According to GGA-PBE, Pd2NiSn2 [I41/amd] has a cell volume (20 atoms) of 358.6 Å³. At the r²SCAN level, ZnGaAlO4 [Imma] shows a unit cell volume of 1380 Å³, a number of atoms in the cell of 140 and a volume per atom of 9.860 Å³. At the PBE+D3(BJ) level, rhombohedral LuScCl$_6$ [R3, No. 146] shows a unit cell volume (hexagonal axes) of 644.1 Å³ and a number of atoms in the cell of 24. According to r²SCAN+D4, TaCu3Po2Te2 [Cmm2] has a unit cell volume (16 atoms) of 428.6 Å³. At the r²SCAN+rVV10 level, monoclinic Y$_2$Ti$_2$Ga$_2$B [C2/m, No. 12] shows a unit cell volume (Z = 2) of 278.2 Å³ and a volume per atom of 19.87 Å³. At the r²SCAN+SOC level, PtAu [P-3m1] shows a unit cell volume of 65.31 Å³ and a number of atoms in the cell of 4. At the GGA-PBEsol level, In2AlP3 [P3m1] shows a volume of the conventional unit cell of 283.4 Å³ and a number of atoms in the cell of 12. According to r²SCAN, RbCuCl3 [Pnma] has a cell volume (Z = 4) of 509.6 Å³. At the r²SCAN level, Ba3Lu4O9 [R3] shows a cell volume V (hexagonal axes) of 775.0 Å³ and a number of atoms in the cell of 48. According to r²SCAN, CoTe [P63/mmc] has a volume of the unit cell of 74.64 Å³ and a number of atoms in the cell of 4. According to r²SCAN+rVV10, orthorhombic RuCoCu$_2$Al$_2$ [Fmm2, No. 42] has a unit-cell volume of 311.5 Å³ and a number of formula units Z of 4. At the GGA-PBEsol level, Zn2Al [I4/mmm] shows a cell volume of 92.82 Å³, a number of formula units Z of 2 and a volume per atom of 15.47 Å³.